Simulation summary

When YN (Fm-3m) is calculated with SevenNet-0 (machine-learned potential), the cell volume is 119.1 Å³ and the number of atoms in the cell is 8. When Li2GeWO6 (R3) is calculated with r2SCAN meta-GGA, the cell volume V (hexagonal axes) is 307.5 Å³, the number of formula units Z is 3 and the volume per atom is 10.25 Å³. When GeNbSi2C3Sn (Cm) is calculated with r2SCAN meta-GGA, the volume of the conventional unit cell is 244.2 Å³ and the number of formula units Z is 2. When Mg6Se7 (P-3m1) is calculated with r²SCAN+rVV10, the cell volume is 274.7 Å³ and the number of formula units Z is 1.